Within r2SCAN, Mn4C in Pm-3m is found to have an elastic stiffness constant C11 of 253 GPa, an elastic stiffness constant C12 of 28.0 GPa and an elastic stiffness constant C44 of 82.8 GPa.
CsFe2As2 in I4/mmm was studied in r2SCAN, where its elastic stiffness constant C11 equals 72.5 GPa, its elastic stiffness constant C12 equals 15.0 GPa, its elastic stiffness constant C13 equals 22.0 GPa, its elastic stiffness constant C33 equals 56.5 GPa, its elastic stiffness constant C44 equals 23.6 GPa and its elastic stiffness constant C66 equals 31.8 GPa.
Within r2SCAN, Cu2AlBSe4 in I-4 is found to have an elastic stiffness constant C16 of -0.6 GPa.
Within r2SCAN, Ba3WO5Cl2 in Cmcm is found to have an elastic stiffness constant C11 of 95.4 GPa, an elastic stiffness constant C12 of 33.2 GPa, an elastic stiffness constant C13 of 20.3 GPa, an elastic stiffness constant C22 of 57.9 GPa, an elastic stiffness constant C23 of 34.3 GPa and an elastic stiffness constant C33 of 103 GPa.
Within r2SCAN, CaLa4Y in P4/mmm is found to have an elastic stiffness constant C11 of 51.1 GPa, an elastic stiffness constant C12 of 1.2 GPa, an elastic stiffness constant C13 of 18.7 GPa, an elastic stiffness constant C33 of 34.0 GPa, an elastic stiffness constant C44 of 22.2 GPa and an elastic stiffness constant C66 of 8.0 GPa.
K2Pt(CN)4Br2 in P21/c was studied in r2SCAN, where its elastic stiffness constant C46 equals -0.4 GPa.
Within r2SCAN, LaSc2MgCu4 in R-3m is found to have an elastic stiffness constant C11 of 124 GPa, an elastic stiffness constant C12 of 51.9 GPa, an elastic stiffness constant C13 of 39.0 GPa, an elastic stiffness constant C33 of 74.6 GPa, an elastic stiffness constant C44 of 25.1 GPa and an elastic stiffness constant C14 of -0.5 GPa.
Within r²SCAN+rVV10, AuV2Te6 in C2/m is found to have an elastic stiffness constant C11 of 62.2 GPa, an elastic stiffness constant C12 of 35.9 GPa, an elastic stiffness constant C13 of 14.7 GPa, an elastic stiffness constant C22 of 84.6 GPa, an elastic stiffness constant C23 of 13.7 GPa and an elastic stiffness constant C33 of 90.8 GPa.
Within r2SCAN, LiAsO3 in C2/c is found to have an elastic stiffness constant C44 of 46.7 GPa, an elastic stiffness constant C55 of 35.4 GPa, an elastic stiffness constant C66 of 25.6 GPa, an elastic stiffness constant C15 of 18.3 GPa, an elastic stiffness constant C25 of 7.3 GPa and an elastic stiffness constant C35 of -0.8 GPa.
Y3Mg3RhIrCu in P-6 was studied in r2SCAN, where its elastic stiffness constant C11 equals 117 GPa, its elastic stiffness constant C12 equals 59.8 GPa, its elastic stiffness constant C13 equals 67.1 GPa, its elastic stiffness constant C33 equals 115 GPa and its elastic stiffness constant C44 equals 40.7 GPa.
Within r2SCAN, La5Ru19P12 in P-62m is found to have an elastic stiffness constant C11 of 316 GPa, an elastic stiffness constant C12 of 172 GPa, an elastic stiffness constant C13 of 147 GPa, an elastic stiffness constant C33 of 300 GPa and an elastic stiffness constant C44 of 120 GPa.
Within r²SCAN+rVV10, C9H9ClCuN5 in P-1 is found to have an elastic stiffness constant C45 of -6.9 GPa, an elastic stiffness constant C46 of 3.7 GPa and an elastic stiffness constant C56 of -5.2 GPa.